Computed values

Task: estimate the r2SCAN+rVV10 result for RaRe2O8 (P-3m1).
Answer: Ra-site V_zz 17.1 ×10²¹ V/m², η of the EFG at Ra 0.00, Re-site V_zz 8.28 ×10²¹ V/m², η of the EFG at Re 0.00, magnitude of C_Q(Re) 388 MHz and maximum rhenium nuclear quadrupole resonance (NQR) frequency 117 MHz

Q: What does r2SCAN shifted to the HSE06 gap give for trigonal Cr2RbCs3O8 (#164)?
A: The long-wavelength refractive index is 1.81, the ε_inf is 3.27, the refractive index n (λ = 589 nm) is 1.86, the long-wavelength Δn is 0.026, the birefringence at a wavelength of 589 nm is 0.028 and the Abbe number is 23.

Q: What does r2SCAN give for SnSiS2Se2 (C2)?
A: The calculated bandgap is 2.17 eV.

Q: What does r2SCAN+rVV10 give for hexagonal PrCsS2 (#194)?
A: The VB1–VB2 splitting is 0.00 eV.

Q: What does r2SCAN give for monoclinic Zn3NiCa3 (#12)?
A: The plasma energy ħω_p is 3.42 eV, the Fermi-surface rms average of v_F is 4.15 ×10⁵ m/s, the interconnect figure of merit ρλ is 19.6 ×10⁻¹⁶ Ω m², the minimum plasma frequency is 2.59 eV, the ω_p,max is 4.01 eV and the product of bulk resistivity and mean free path (ρ_0λ) along the optimal axis is 15.4 ×10⁻¹⁶ Ω m².

Q: What does HSE06 give for Pb3BiV3O12 (Cc)?
A: The calculated bandgap is 3.85 eV.

Q: What does r2SCAN give for Rb6MgO4 (P63mc)?
A: The electron effective mass in the ab plane is 0.53 m_0 and the effective electron mass in the c direction is 0.54 m_0.

Q: What does r2SCAN give for Hf2AuSi2 (P4/mbm)?
A: The ħω_p (intraband, unscreened) is 3.25 eV, the smallest principal value of unscreened ħω_p is 2.90 eV, the lowest plasmon excitation energy is 16.77 eV, the solar absorptance of an opaque sample is 49 %, the visible light transmittance of a 10 nm film is 22 % and the width of the hyperbolic frequency range is 0.00 eV.

Task: estimate the HSE06 result for rhombohedral ReSnF6 (#148).
Answer: calculated bandgap 3.55 eV

Q: What does r2SCAN give for VMo4 (C2/m)?
A: The nearest-neighbour Mo–Mo distance is 2.65 Å and the V–Mo nearest-neighbor distance is 2.67 Å.

Q: What does r2SCAN+rVV10 give for C4H16B2N2 (P-1) (remark: without LO-TO splitting)?
A: The highest optical phonon frequency at Γ is 3143 cm^-1.

Task: estimate the r2SCAN with HSE06 band edges result for PdSi on Si(110), with segregated Zn (remark: this method failed its lab check).
Answer: n-type Schottky barrier height 0.60 eV and p-type Schottky barrier height 0.52 eV

Q: What does MACE-MPA-0 (machine-learned potential) give for substitutional nickel on the silicon site in tetragonal Sc5SiS4 (#87) (1 in 4)?
A: The energy of substitution is 1.07 eV.

Task: estimate the r2SCAN result for cubic GaAuPdHf (#216).
Answer: per-atom electron population of the occupied Hf(5d) states 3.0, occupied Hf 5d band center relative to the Fermi level -3.20 eV, per-atom electron population of the occupied Pd(4d) states 9.3, occupied Pd 4d band center relative to the Fermi level -3.52 eV, per-atom electron population of the occupied Au(5d) states 9.5 and occupied Au 5d band center relative to the Fermi level -5.72 eV

Q: What does r2SCAN give for ZrTi3Fe2 (P4/mmm)?
A: The Fermi-level density of states is 0.91 per eV per atom.

Task: estimate the r2SCAN result for the (001) surface of Ni4GeAs (Pnma) (no spin).
Answer: workfunction 4.86 eV

Q: What does r2SCAN + spin-orbit coupling give for holes in AgCuZnSiTe4 (I-4) (remark: The undoped crystal's own electrons and holes change the coefficient by 10 μV/K or more up to 10¹⁹ per cm³ at 600 K and up to 10¹⁹ at 900 K, and the second set's often at heavier doping and lower temperature too. Those values, of which some even have their sign reversed, hang on the gap, and on giving electrons and holes the same relaxation time. r2SCAN usually makes a gap too narrow. HSE06 gives these bands a gap of 0.79 eV)?
A: The S (900 K, doping 1e+18 cm⁻³) is -87 μV K⁻¹, the S (900 K, doping 1e+19 cm⁻³) is 144 μV K⁻¹, the S (900 K, doping 1e+20 cm⁻³) is 233 μV K⁻¹ and the S (900 K, doping 1e+21 cm⁻³) is 110 μV K⁻¹.

Q: What does r2SCAN+rVV10 give for the tetragonal Hf3GeO8(001) surface (#121)?
A: The surface formation energy is 1.64 J/m^2.

Q: What does HSE06 give for orthorhombic cesium tetrabromocuprate (#62)?
A: The ε_inf is 3.21, the refractive index is 1.79, the birefringence magnitude is 0.102, the normal-incidence reflectance below the band gap is 0.081 and the α_e is 25.6 Å³ per formula unit.

Task: estimate the HSE06 result for the triclinic Rb4B9S9(001) surface (#2) (Rb termination above S, from the bulk band edges).
Answer: surface IP 5.17 eV

Task: estimate the r2SCAN+rVV10 result for SrYCuTe3 (P21/m).
Answer: hole effective mass along b 0.27 m_0, hole effective mass at 9° from [101] 2.7 m_0 and hole effective mass at 5° from [10−1] 21 m_0

Q: What does HISS give for trigonal Al2Pt2LaSc (#164) (at 8 GPa)?
A: The lowest optical phonon frequency at Γ (imaginary shown as negative) is 81.35 cm^-1.

Task: estimate the r2SCAN result for hexagonal Au3Ag (#194).
Answer: Fermi-level density of states 0.27 per eV per atom

Q: What does PBEsol give for trigonal CaSr2Se3 (#164) (remark: without LO-TO splitting)?
A: The highest optical phonon frequency at Γ is 229 cm^-1.

Task: estimate the r2SCAN result for monoclinic ScOF (P21/c).
Answer: per-axis rms displacement of Sc atoms from equilibrium at 0 K 0.039 Å, per-axis rms displacement of O atoms from equilibrium at 0 K 0.052 Å and per-axis rms displacement of F atoms from equilibrium at 0 K 0.062 Å

Task: estimate the r2SCAN+rVV10 result for a-Ge35Se65 (remark: a learned potential made the glass).
Answer: density 4.23 g/cm^3

Task: estimate the evGW0@r2SCAN result for orthorhombic lanthanum yttrium oxide.
Answer: calculated bandgap 8.06 eV

Q: What does HSE06 give for monoclinic platinum(II) sulfate (#15)?
A: The largest principal value of the lattice thermal conductivity tensor at 300 K (HSE06, phonon BTE) is 14.41 W m⁻¹ K⁻¹.

Task: estimate the r2SCAN result for monoclinic Ba3La2C5O15F2 (#12).
Answer: average longitudinal optical (LO) phonon energy 44 meV

Task: estimate the HSE06 result for trigonal AcCs3Sb2O8 (#164).
Answer: calculated smallest valence-to-conduction band separation at the same k-point 4.57 eV, bandgap calculated with spin–orbit coupling (SOC) 4.52 eV and calculated direct gap E_g,dir with spin-orbit coupling included 4.52 eV

Task: estimate the HSE06 result for the orthorhombic Au2La(110) surface (#74) (5.9 Å film).
Answer: calculated bandgap 0.00 eV

Task: estimate the r2SCAN result for monoclinic Ga2Au3Y (#12).
Answer: Y-site V_zz 4.56 ×10²¹ V/m² and η of the EFG at Y 0.18